First-principles data

DFT-r2SCAN run on Cr4SiSe8 (F-43m), at 300 K finished: third- to second-order force ratio F3/F2 in percent at classical thermal displacements = 17, percentage contribution of four-phonon processes to the scattering of heat-carrying phonons = 4, percentage of κ_lat carried by phonon coherences = 1
DFT-r2SCAN run on ZnInGaSe₂S₂ (C2, no. 5), T = 300 K finished: third- to second-order force ratio F3/F2 in percent at classical thermal displacements = 19, percentage contribution of four-phonon processes to the scattering of heat-carrying phonons = 8, percentage of κ_lat carried by phonon coherences = 1
r2SCAN+U run on ZrVO₄ (P2/c, no. 13), T = 600 K finished: third- to second-order force ratio F3/F2 in percent at classical thermal displacements = 18, percentage contribution of four-phonon processes to the scattering of heat-carrying phonons = 8, percentage of κ_lat carried by phonon coherences = 18
DFT-r2SCAN run on Ba₂Mg₂B₂TeO₁₀ (Cmce, no. 64), T = 600 K finished: third- to second-order force ratio F3/F2 in percent at classical thermal displacements = 20, percentage contribution of four-phonon processes to the scattering of heat-carrying phonons = 29, percentage of κ_lat carried by phonon coherences = 32
DFT-r2SCAN run on In₆WO₁₂ (R3̄, no. 148), T = 300 K finished: third- to second-order force ratio F3/F2 in percent at classical thermal displacements = 16, percentage contribution of four-phonon processes to the scattering of heat-carrying phonons = 7, percentage of κ_lat carried by phonon coherences = 19
DFT-r2SCAN run on NaCe₃GeS₇ (P6₃, no. 173), T = 300 K finished: third- to second-order force ratio F3/F2 in percent at classical thermal displacements = 18, percentage contribution of four-phonon processes to the scattering of heat-carrying phonons = 4, percentage of κ_lat carried by phonon coherences = 11
DFT-r2SCAN run on LaAsO₄ (I4₁/a, no. 88), T = 300 K finished: third- to second-order force ratio F3/F2 in percent at classical thermal displacements = 15, percentage contribution of four-phonon processes to the scattering of heat-carrying phonons = 3, percentage of κ_lat carried by phonon coherences = 4
DFT-r2SCAN run on Sr3Pt2O6 (C2/c), at 600 K finished: third- to second-order force ratio F3/F2 in percent at classical thermal displacements = 21, percentage contribution of four-phonon processes to the scattering of heat-carrying phonons = 10, percentage of κ_lat carried by phonon coherences = 18
r2SCAN+rVV10 run on Ba₂AuTe₂F₂ (P4̄m2, no. 115), T = 300 K finished: third- to second-order force ratio F3/F2 in percent at classical thermal displacements = 28, percentage contribution of four-phonon processes to the scattering of heat-carrying phonons = 9, percentage of κ_lat carried by phonon coherences = 5
DFT-r2SCAN run on MgZn₂WO₆ (R3, no. 146), T = 300 K finished: third- to second-order force ratio F3/F2 in percent at classical thermal displacements = 16, percentage contribution of four-phonon processes to the scattering of heat-carrying phonons = 17, percentage of κ_lat carried by phonon coherences = 17
DFT-r2SCAN run on CuAlSeS (Cc, no. 9), T = 600 K finished: third- to second-order force ratio F3/F2 in percent at classical thermal displacements = 28, percentage contribution of four-phonon processes to the scattering of heat-carrying phonons = 20, percentage of κ_lat carried by phonon coherences = 7
DFT-r2SCAN run on BaMg₂Ga₂N₄ (Cm, no. 8), T = 300 K finished: third- to second-order force ratio F3/F2 in percent at classical thermal displacements = 16, percentage contribution of four-phonon processes to the scattering of heat-carrying phonons = 5, percentage of κ_lat carried by phonon coherences = 2
DFT-r2SCAN run on Ba₂YCu₅S₆ (C2/m, no. 12), T = 300 K finished: third- to second-order force ratio F3/F2 in percent at classical thermal displacements = 24, percentage contribution of four-phonon processes to the scattering of heat-carrying phonons = 11, percentage of κ_lat carried by phonon coherences = 15
DFT-r2SCAN run on Ca₄SiN₄ (P2₁/c, no. 14), T = 600 K finished: third- to second-order force ratio F3/F2 in percent at classical thermal displacements = 21, percentage contribution of four-phonon processes to the scattering of heat-carrying phonons = 14, percentage of κ_lat carried by phonon coherences = 37
DFT-r2SCAN run on Gd₄Si₃S₁₂ (R3c, no. 161), T = 300 K finished: third- to second-order force ratio F3/F2 in percent at classical thermal displacements = 16, percentage contribution of four-phonon processes to the scattering of heat-carrying phonons = 16, percentage of κ_lat carried by phonon coherences = 37
DFT-r2SCAN run on Ca3BiO3Cl3 (Pnma), at 300 K finished: third- to second-order force ratio F3/F2 in percent at classical thermal displacements = 18, percentage contribution of four-phonon processes to the scattering of heat-carrying phonons = 26, percentage of κ_lat carried by phonon coherences = 47
r2SCAN+rVV10 run on Cd4SeS3 (R3m), at 300 K finished: third- to second-order force ratio F3/F2 in percent at classical thermal displacements = 24, percentage contribution of four-phonon processes to the scattering of heat-carrying phonons = 37, percentage of κ_lat carried by phonon coherences = 2
DFT-r2SCAN run on CeRu4P12 (Im-3), at 300 K finished: third- to second-order force ratio F3/F2 in percent at classical thermal displacements = 13, percentage contribution of four-phonon processes to the scattering of heat-carrying phonons = 4, percentage of κ_lat carried by phonon coherences = 2
DFT-r2SCAN run on ZnAl₂Se₃S (P1, no. 1), T = 300 K finished: third- to second-order force ratio F3/F2 in percent at classical thermal displacements = 17, percentage contribution of four-phonon processes to the scattering of heat-carrying phonons = 7, percentage of κ_lat carried by phonon coherences = 0.00
r2SCAN+U run on CuCo₂O₄ (Imma, no. 74), T = 600 K finished: third- to second-order force ratio F3/F2 in percent at classical thermal displacements = 22, percentage contribution of four-phonon processes to the scattering of heat-carrying phonons = 7, percentage of κ_lat carried by phonon coherences = 3
r2SCAN+U run on trilayer nickelate La₄Ni₃O₈, T = 300 K finished: third- to second-order force ratio F3/F2 in percent at classical thermal displacements = 17, percentage contribution of four-phonon processes to the scattering of heat-carrying phonons = 9, percentage of κ_lat carried by phonon coherences = 9
DFT-r2SCAN run on CoScTe (F4̄3m, no. 216), T = 600 K finished: third- to second-order force ratio F3/F2 in percent at classical thermal displacements = 20, percentage contribution of four-phonon processes to the scattering of heat-carrying phonons = 9, percentage of κ_lat carried by phonon coherences = 1
r2SCAN+U run on NiPt(BO₃)₂ (R3̄, no. 148), T = 600 K finished: third- to second-order force ratio F3/F2 in percent at classical thermal displacements = 17, percentage contribution of four-phonon processes to the scattering of heat-carrying phonons = 7, percentage of κ_lat carried by phonon coherences = 2
r2SCAN+rVV10 run on 2H-MoS₂ (P6₃/mmc, no. 194), T = 300 K finished: third- to second-order force ratio F3/F2 in percent at classical thermal displacements = 12, percentage contribution of four-phonon processes to the scattering of heat-carrying phonons = 2, percentage of κ_lat carried by phonon coherences = 0.00
r2SCAN+rVV10 run on Sr₃CaS₄ (P4/mmm, no. 123), T = 300 K finished: third- to second-order force ratio F3/F2 in percent at classical thermal displacements = 17, percentage contribution of four-phonon processes to the scattering of heat-carrying phonons = 8, percentage of κ_lat carried by phonon coherences = 1
r2SCAN+U run on BaW₂O₆ (C2/m, no. 12), T = 300 K finished: third- to second-order force ratio F3/F2 in percent at classical thermal displacements = 16, percentage contribution of four-phonon processes to the scattering of heat-carrying phonons = 8, percentage of κ_lat carried by phonon coherences = 6
DFT-r2SCAN run on MgCr₂SnSe₆ (R3, no. 146), T = 600 K finished: third- to second-order force ratio F3/F2 in percent at classical thermal displacements = 26, percentage contribution of four-phonon processes to the scattering of heat-carrying phonons = 7, percentage of κ_lat carried by phonon coherences = 9
r2SCAN+rVV10 run on Cs₂Ag₂HfS₄ (C222, no. 21), T = 300 K finished: third- to second-order force ratio F3/F2 in percent at classical thermal displacements = 20, percentage contribution of four-phonon processes to the scattering of heat-carrying phonons = 21, percentage of κ_lat carried by phonon coherences = 13
DFT-r2SCAN run on Dy2Tc2O7 (Fd-3m), at 300 K finished: third- to second-order force ratio F3/F2 in percent at classical thermal displacements = 14, percentage contribution of four-phonon processes to the scattering of heat-carrying phonons = 14, percentage of κ_lat carried by phonon coherences = 15
DFT-r2SCAN run on GdNbO4 (C2/c), at 300 K finished: third- to second-order force ratio F3/F2 in percent at classical thermal displacements = 14, percentage contribution of four-phonon processes to the scattering of heat-carrying phonons = 8, percentage of κ_lat carried by phonon coherences = 8
r2SCAN+U run on perovskite RbCoF₃, T = 300 K finished: third- to second-order force ratio F3/F2 in percent at classical thermal displacements = 25, percentage contribution of four-phonon processes to the scattering of heat-carrying phonons = 14, percentage of κ_lat carried by phonon coherences = 8
DFT-r2SCAN run on Mn₂Ga₅ (P4/mbm, no. 127), T = 300 K finished: third- to second-order force ratio F3/F2 in percent at classical thermal displacements = 20, percentage contribution of four-phonon processes to the scattering of heat-carrying phonons = 12, percentage of κ_lat carried by phonon coherences = 6